Calculated properties

Cr4MnBi2 in #140 by DFT-PBE (remark: another spin order may be lower) => net magnetic moment 5.68 μB per formula unit
Ca3Mg21Mn4O32 in #65 by DFT-HSE06 => net moment per formula unit 0.00 μB